PdS2O6F2 (space group P-3); DFT-HSE06; calculated band gap 3.49 eV
Ba2CoIrGa6 (space group R-3m); DFT-r2SCAN; reflectance (450 nm) 50 %; reflectance (550 nm) 50 %; reflectance (633 nm) 50 %; reflectance (650 nm) 51 %
Cu2In2SeS3 (space group C2), for T = 300 K; DFT-r2SCAN; frequency below which heat is carried (50%) 29 cm-1; frequency below which heat is carried (90%) 56 cm-1
C7H6ClNS (space group P-1); r2SCAN+rVV10; shear modulus 6.9 GPa; Young's modulus 17.6 GPa; Poisson ratio 0.28; density 1.62 g/cm³; hydrostatic bulk modulus 12.2 GPa; universal anisotropy index 2.6
NiFe2Br6Cl2 (space group P-3); r2SCAN+U+rVV10; magnetisation 0.29 T
KCuPO4·H2O (space group P2_1/c); r2SCAN+U; field gradient Vzz (K) 1.52 ×10²¹ V/m²; field gradient's asymmetry (K) 0.46; quadrupole coupling size (K) 2.21 MHz; highest NQR line (K) 1.14 MHz; field gradient Vzz (Cu) -10.7 ×10²¹ V/m²; field gradient's asymmetry (Cu) 0.31
Y6C2S (space group C2/m); DFT-r2SCAN; interband ε2 (0.5 eV) 34; interband ε2 (0.75 eV) 21; interband ε2 (1 eV) 17; interband ε2 (1.25 eV) 15; interband ε2 (1.5 eV) 12; interband ε2 (2 eV) 8.1
TiCo6P4 (space group P-6m2); r2SCAN + spin-orbit coupling; spin magnetisation 0.38 T